Hf2Zr2WC5 in R-3m | PBEsol | conventional cell volume (hexagonal axes, Z = 3): 358.3 Å³ | volume per atom: 11.94 Å³
VHfCN in I-4m2 | HISS | cell volume: 170.0 Å³ | number of atoms in the cell: 16 | volume per atom: 10.62 Å³
Na2LiWO3F3 in R3 | PET-MAD-S 1.6 (machine-learned potential) | unit cell volume (hexagonal axes): 368.4 Å³ | number of formula units Z: 3
Fr4Na3AgS4 in C2/m | r²SCAN | unit-cell volume: 875.3 Å³ | number of atoms in the cell: 24